Simulation summary

At the self-consistent phonons (a learned potential corrected by PBEsol, on DFT's structure as the potential relaxed it when warm) level, Ag2Mg7Cd4I18Br6 (P312) (temperature: 300) shows a phonon entropy Sph (300 K, SCPH, PBEsol-corrected machine-learning force field) of 1758 J/(mol K) and a SCPH anharmonicity parameter σ for classical nuclei at 300 K with a PBEsol-corrected interatomic potential of 0.39.